Formula	Symmetry	Case	Functional	Remark	Result
monoclinic Br4Ca3Cl4Sr	Cm	-	PBEsol	-	volume 28 Å³ per atom
hexagonal Pd2SnTe (palladium tin telluride)	P-6m2	-	r²SCAN	-	interband ε2 (3 eV) 10; interband ε2 (5 eV) 6.9
rhombohedral intermetallic Mo3Co3Al2	R32	Cu atom occupying an Al lattice site, 1 in 8	MACE-MPA-0 (machine-learned potential)	-	substitution energy 1.2 eV
tetragonal intermetallic NiRhCo8	P4/m	-	BLYP	-	energy of formation 0.0 eV per atom
orthorhombic Ca3InP3 (calcium indium phosphide)	Pnma	C atom occupying a P lattice site, site 4c at 0.05 0.25 0.37, in the growth that favours it most	r2SCAN with HSE06 band edges	further charges may be stable	formation energy with Fermi level in mid gap 2.33 eV
Pd3Ga7	Im-3m	electrons	r2SCAN with spin–orbit coupling	The undoped crystal's own electrons and holes change the coefficient by 10 μV/K or more up to 10²¹ per cm³ at 300 K, up to 10²¹ at 600 K and up to 10²¹ at 900 K, and the second set's often at heavier doping and lower temperature too. Those values, of which some even have their sign reversed, hang on the overlap, and on giving electrons and holes the same relaxation time. HSE06 gives these bands no gap	Seebeck coefficient at 900 K (doping 1e+18 per cm³) 5 μV/K; Seebeck coefficient at 900 K (doping 1e+19 per cm³) 5 μV/K; Seebeck coefficient at 900 K (doping 1e+20 per cm³) 5 μV/K; Seebeck coefficient at 900 K (doping 1e+21 per cm³) 7 μV/K
hexagonal HfRuSi (hafnium ruthenium silicide)	P-62m	(10-10) surface plane, Hf-terminated, with Si beneath	r²SCAN	-	tensile surface stress averaged over directions 4.3 N/m
monoclinic PSe2Te3Y6	C2/m	-	r2SCAN+rVV10	-	mean Bader basin volume (Y) 16.5 Å³; mean Bader basin volume (P) 31.6 Å³; mean Bader basin volume (Te) 39.8 Å³; mean Bader basin volume (Se) 31.9 Å³